Simulation summary

Calculations on Td-tungsten ditelluride with PBE+D3(BJ) yield a volume of the unit cell of 296.7 Å³ and a number of formula units Z of 4.

Calculations on Sc2Ir5BeB2 in P4/mbm with PBE yield a cell volume V of 257.4 Å³, a number of atoms in the cell of 20 and a volume per atom of 12.87 Å³.

With SevenNet-l3i5 (machine-learned potential), we obtain for LaAuZn2Sn in I4mm a cell volume V (Z = 2) of 227.8 Å³ and a volume per atom of 22.78 Å³.

Calculations on Hg4Te3Se in P-43m with r2SCAN+rVV10 yield a volume of the unit cell (8 atoms) of 266.2 Å³.

With r2SCAN, we obtain for ScInN2 in P4/mmm a conventional cell volume (4 atoms) of 48.48 Å³ and a volume per atom of 12.12 Å³.

Calculations on Ta2Se5 in Cmmm with PBE yield a unit cell volume of 403.0 Å³, a number of atoms in the cell of 14 and a volume per atom of 28.79 Å³.

Calculations on NaFePb2O6 in R3 with r2SCAN yield a conventional cell volume (hexagonal axes, 30 atoms) of 389.5 Å³ and a volume per atom of 12.98 Å³.

With revPBE+D3(BJ), we obtain for ε-indium monoselenide a cell volume V (8 atoms) of 230.5 Å³.

With PET-OMAD-S (machine-learned potential), we obtain for Mo3Ta2NbC6 in P-3m1 a unit cell volume (Z = 1) of 126.8 Å³ and a volume per atom of 10.57 Å³.

Calculations on Bi12TeO20 in I23 with r2SCAN+rVV10 yield a unit cell volume of 1070 Å³ and a number of atoms in the cell of 66.

With r2SCAN+U, we obtain for Zn3VO5 in P-1 a unit-cell volume of 213.5 Å³ and a number of formula units Z of 2.

Calculations on Sc2InGaN4 in Pmmm with PET-OMat-S (machine-learned potential) yield a conventional cell volume (8 atoms) of 92.41 Å³ and a volume per atom of 11.55 Å³.

With r2SCAN+rVV10, we obtain for TaTe2 (tantalum ditelluride) in P6_3/mmc a unit cell volume (Z = 4) of 326.9 Å³ and a volume per atom of 27.24 Å³.

With PET-OMat-S (machine-learned potential), we obtain for CuSiP2 in P-4m2 a cell volume V of 71.75 Å³ and a number of formula units Z of 1.

With B3LYP, we obtain for SrIn2As2 in P6_3/mmc a unit cell volume of 299.4 Å³ and a number of formula units Z of 2.

With BEEF-vdW, we obtain for TaW7 in P4/mmm a unit cell volume (Z = 1) of 130.9 Å³.

Calculations on HfZrSi2O8 in I-4m2 with PET-OMat-S (machine-learned potential) yield a conventional cell volume (24 atoms) of 266.0 Å³.

Calculations on BaLaRu2O6 in Cmmm with r2SCAN yield a unit cell volume of 254.0 Å³ and a number of formula units Z of 2.

Calculations on InSBr in P3m1 with r2SCAN+rVV10 yield a volume of the conventional unit cell (3 atoms) of 78.30 Å³.

Calculations on MoS2 (molybdenum disulfide) in P-62c with r2SCAN+D4 yield a conventional cell volume of 794.2 Å³, a number of formula units Z of 14 and a volume per atom of 18.91 Å³.

Calculations on BiIn3Te2 in I4/mmm with r2SCAN+rVV10 yield a unit cell volume (Z = 2) of 357.5 Å³ and a volume per atom of 29.79 Å³.

Calculations on ScTi3N4 in C2/m with r2SCAN yield a volume of the conventional unit cell (16 atoms) of 158.1 Å³ and a volume per atom of 9.880 Å³.

Calculations on Y4HfZrSi2O14 in Cm with PBE yield a cell volume V (44 atoms) of 654.9 Å³.

With HSE06+D3, we obtain for C4H12Br4FeP in F-43m a conventional cell volume of 1383 Å³ and a number of atoms in the cell of 88.

With PET-OMat-S (machine-learned potential), we obtain for Ca2VO4 in I4/mmm a unit cell volume (Z = 2) of 175.7 Å³.

Calculations on Ca3Sc2O6 in I4/mmm with LDA yield a cell volume of 287.9 Å³, a number of atoms in the cell of 22 and a volume per atom of 13.09 Å³.

With PW91, we obtain for ZrVC2 in R-3m a cell volume (hexagonal axes, 12 atoms) of 131.2 Å³.

Calculations on C5H5NO5S in P2_12_12_1 with r2SCAN+rVV10 yield a unit cell volume (68 atoms) of 664.4 Å³.

With PBEsol, we obtain for MgHfNi2 in Cmmm a volume of the unit cell (Z = 2) of 120.2 Å³.

With PBEsol, we obtain for Cd4SeS3 in Pm-3m a volume of the conventional unit cell of 161.8 Å³ and a number of formula units Z of 1.

With r2SCAN, we obtain for LiCdScF6 in P-31c a unit cell volume of 226.1 Å³ and a number of formula units Z of 2.

With r2SCAN+rVV10, we obtain for Mn7Ni16Si6 in Fm-3m a conventional cell volume (Z = 4) of 1360 Å³.